Within r²SCAN+rVV10, amorphous Si<sub>0.2</sub>C<sub>0.529</sub>N<sub>0.271</sub>:H (15 at.% H, mass density 3.127 g cm⁻³) (remark: a learned potential made the glass; the glass is under strong stress; the alloy has partly unmixed) is found to have an electronic dielectric constant of 5.84 and a static dielectric constant of 9.24.